Calculated properties

Cu8W (space group I4/mmm)
functional: r²SCAN+rVV10
cell volume: 215.0 Å³
number of atoms in the cell: 18

In3Ti (space group I4/mmm)
functional: OFR2
unit cell volume: 164.8 Å³
number of atoms in the cell: 8